DFT results

Zn4Ta2O9 [P-3c1]; r2SCAN; cohesive energy including spin-orbit coupling: 5.40 eV/atom
SrCaNF [R3m], vacant fluorine site; r2SCAN with HSE06 band edges; full width at half maximum of the emission band at 300 K for electron capture at charge +1: 0.42 eV
BiNiPoO6 [P-31c]; r2SCAN+U; ΔEf: -1.0 eV/atom
Fe8Co2Ga [C2/m]; r2SCAN+DMFT at 600 K with a fixed double counting, paramagnetic, from the conductivity under 0.5 eV; DMFT plasma frequency from the optical conductivity below 0.5 eV: 4.78 eV
SrAg5Sn7 [Imm2], 119Sn Mössbauer spectrum; r2SCAN; mean isomer shift δ with respect to CaSnO3 or SnO2: 2.58 mm/s
AuTi3N2 [P63/mmc]; r2SCAN; mean Bader charge on gold atoms: -1.21 e; mean Bader charge on titanium atoms: 1.65 e; mean Bader charge on nitrogen atoms: -1.87 e
Cs6ZnFeO5 [Cm]; r2SCAN+U+rVV10; ΔEf: -1.5 eV/atom
Mg3In2Se6 [R3]; r2SCAN+rVV10; mean Bader basin volume V_Bader of Mg: 6.8 Å^3; mean Bader basin volume V_Bader of In: 20.9 Å^3; mean Bader basin volume V_Bader of Se: 40.4 Å^3
Bi2SeO6 [Ccce]; r2SCAN; unit-cell edge length a: 5.727 angstrom; lattice parameter b: 15.22 angstrom; unit-cell parameter c: 5.746 angstrom; density: 7.862 g cm⁻³; average nearest-neighbour interatomic distance: 1.949 angstrom
Tl2HgSiSe4 [I-42m]; r2SCAN+rVV10; energy above the convex hull: 0.0 meV atom⁻¹; cohesive energy: 3.11 eV/atom; density: 7.39 g cm⁻³; SOC-corrected formation energy: -0.440 eV/atom; vs experiment: density = 7.39 g/cm³ (tetragonal, X-ray density)
Al2TaO4N [Pnma]; r2SCAN; cell volume per atom: 11 Å³/atom
CsNaCdS2 [I-4m2]; SevenNet-0 (machine-learned potential); cell volume per atom: 29 Å³/atom